KSbS2(110) surface (space group C2/c), K termination above S | r2SCAN+rVV10 | calculated surface bandgap Eg: 1.70 eV
SrCaMgSbP (space group Cmc21), (130) surface, ending in Ca over Mg | r2SCAN+rVV10 | calculated surface bandgap Eg: 1.20 eV
Ba5In2Al2IrO13Cl(10-10) surface (space group P63/mmc), Ba4Al2O3Cl termination above 2 O | r²SCAN | calculated surface bandgap Eg: 0.27 eV
Na2RuO3(010) surface (space group C2/c), Na3RuO4 termination above 2 O | r²SCAN | calculated surface bandgap Eg: 0.56 eV